Simulation summary

With DFT (r2SCAN), we obtain for KNa₂Au₃BiSb (R3m) a unit-cell volume (hexagonal axes, 24 atoms) of 646.0 Å³. Calculations on cubic perovskite CaTiO₃ with WC yield a unit-cell volume of 57.00 Å³, a number of atoms in the cell of 5 and a volume per atom of 11.40 Å³. Calculations on TlAg₂MoCl₆ (R3̄) with r2SCAN+U+rVV10 yield a unit cell volume (hexagonal axes) of 810.9 Å³ and a number of atoms in the cell of 30. Calculations on MgPbF6 (Fm-3m) with DFT (PBEsol) yield a unit-cell volume of 533.5 Å³, a number of formula units Z of 4 and a volume per atom of 16.67 Å³. Calculations on α-NbPd₃ with mBEEF yield a volume of the conventional unit cell of 120.0 Å³ and a number of atoms in the cell of 8. With DFT (r2SCAN), we obtain for Ba₂RhNbO₆ (P6̄m2) a unit cell volume of 286.2 Å³, a number of formula units Z of 2 and a volume per atom of 14.31 Å³. With PET-OMat-S (machine-learned potential), we obtain for TiMoSi₄ (F222) a conventional cell volume (24 atoms) of 331.4 Å³. With DFT (r2SCAN), we obtain for Sc₂Zn₃Al (Cm) a conventional cell volume (Z = 2) of 209.7 Å³. With DFT (PBEsol), we obtain for InAsCrO₆ (P312) a unit cell volume (Z = 1) of 92.09 Å³ and a volume per atom of 10.23 Å³. Calculations on B2 IrAl (Pm3̄m) with DFT (r2SCAN) yield a volume of the conventional unit cell (Z = 1) of 26.85 Å³. With optB86b-vdW, we obtain for Ge₅Si₃ (P4̄3m) a unit cell volume of 179.2 Å³, a number of formula units Z of 1 and a volume per atom of 22.40 Å³. With DFT (r2SCAN), we obtain for MoIr (P4/mmm) a unit cell volume (2 atoms) of 29.50 Å³. With PET-MAD-S 1.6 (machine-learned potential), we obtain for ScSe2 (C2/m) a volume of the unit cell (Z = 4) of 295.1 Å³. With DFT (PBE), we obtain for NiPd (Pm-3m) a volume of the conventional unit cell of 26.63 Å³, a number of formula units Z of 1 and a volume per atom of 13.32 Å³. With WC, we obtain for RbInO₂ (R3̄m) a cell volume (hexagonal axes) of 184.0 Å³ and a number of formula units Z of 3. With hybrid DFT (HSE06), we obtain for stannite Cu₂BeSnS₄ a volume of the unit cell (16 atoms) of 295.8 Å³.